Simulation summary

| Formula | Space group | Method | Remark | Result |
|---|---|---|---|---|
| ordered GaSb0.75P0.25 | P-43m, cubic | DFT-PBEsol | - | unit cell volume 209.8 Å³; number of atoms in the cell 8; volume per atom 26.23 Å³ |
| C6 P1 Sr2 | P-3m1, trigonal | r²SCAN+rVV10 | - | unit cell volume (9 atoms) 135.6 Å³ |
| Br1 I2 Pb1 Tl1 | Pmmm, orthorhombic | DFT-PBEsol | - | unit cell volume 204.5 Å³; number of formula units Z 1 |
| Si1 Ta4 V1 | Amm2, orthorhombic | DFT-PBEsol | - | unit cell volume (12 atoms) 193.9 Å³ |
| Al2 Cr1 Fe5 | I4/mmm, tetragonal | DFT (r2SCAN) | - | unit cell volume (Z = 2) 200.3 Å³ |
| Al3 As2 In1 N2 | Cm, monoclinic | DFT (LDA) | - | unit cell volume 260.9 Å³; number of formula units Z 2 |
| Hf2Cu2GeSiSb2 | P-4m2 | hybrid DFT (HSE06) | - | unit cell volume 146.8 Å³; number of formula units Z 1; volume per atom 18.35 Å³ |
| Nb1 Se2 Te4 W2 | P3m1, trigonal | r²SCAN+rVV10 | - | unit cell volume 226.8 Å³; number of formula units Z 1 |
| thortveitite-type lutetium disilicate | - | PBE0 | - | unit cell volume 277.4 Å³; number of formula units Z 2; volume per atom 12.61 Å³ |
| ordered Cs0.5Rb2.5AuBr2 | C2/m, monoclinic | PET-OMAD-S (machine-learned potential) | - | unit cell volume (24 atoms) 991.3 Å³ |
| Ta3C2S | P63/mmc | MACE-MPA-0 (machine-learned potential) | - | unit cell volume (12 atoms) 152.4 Å³; volume per atom 12.70 Å³ |
| CaAgIn2 | R3m | DFT-PBEsol | - | unit cell volume (hexagonal axes, Z = 3) 305.5 Å³ |
| SnNbSe2 | P-6m2 | DFT (r2SCAN) | - | unit cell volume (Z = 1) 95.04 Å³ |
| zinc monoxide (ZnO) | P3m1, trigonal | DFT (r2SCAN) | - | unit cell volume (Z = 5) 118.0 Å³ |
| B8 Cd1 Mg3 | P6/mmm, hexagonal | DFT (r2SCAN) | - | unit cell volume 119.1 Å³; number of formula units Z 1 |
| Ag4 In1 Pt1 | P-6m2, hexagonal | DFT-PBEsol | - | unit cell volume (Z = 1) 103.5 Å³ |
| La5YO9 | P3m1 | PET-OMAD-S+D3(BJ) (machine-learned potential) | doubtful: it relaxed to a cell whose proportions differ from the given one's by over 8% | unit cell volume (Z = 1) 227.1 Å³ |
| KMg2InCl6 | P21/m | HSE06+D3 | - | unit cell volume 464.2 Å³; number of formula units Z 2 |
| K2FeSe2 | Ibam | DFT-PBEsol | - | unit cell volume (Z = 4) 560.0 Å³; volume per atom 28.00 Å³ |
| MgSc2Si2 | P4/mbm | DFT (r2SCAN) | - | unit cell volume (Z = 2) 186.6 Å³ |
| MnRhCoGa | F-43m | DFT (r2SCAN) | - | unit cell volume 204.0 Å³; number of atoms in the cell 16; volume per atom 12.75 Å³ |
| Ag3 O3 Sc1 | P63/mmc, hexagonal | DFT (r2SCAN) | - | unit cell volume (14 atoms) 196.3 Å³ |
| Al3 Cr4 Ta1 | P4/mmm, tetragonal | MACE-MPA-0 (machine-learned potential) | - | unit cell volume 115.1 Å³; number of atoms in the cell 8 |
| bixbyite diindium trioxide | Ia-3, cubic | AM05 | - | unit cell volume (Z = 16) 1051 Å³ |